[HISS] triclinic B2Al2NAs2P (P1): calculated bandgap energy = 1.06 eV
[BLYP] cubic In2Pt (Fm-3m), Si incorporated on the In sublattice, 1 out of 16: density of electronic states g(E) within roughly 0.4 eV on either side of the Fermi level = 0.420 states/eV per atom
[vdW-DF3-opt1] tetragonal Al6Pt4RhRu (I4/mmm): V/N = 14.2 A^3/atom
[r²SCAN] La2RuIrP2O2 (P-4m2): main component Vzz of the EFG tensor at La = 2.33 ×10²¹ V/m², asymmetry parameter of the electric field gradient at La = 0.21, size of the La NMR quadrupolar coupling CQ = 11.6 MHz, La NQR frequency ν_NQR (highest line) = 2.47 MHz, asymmetry parameter of the electric field gradient at Ru = 0.00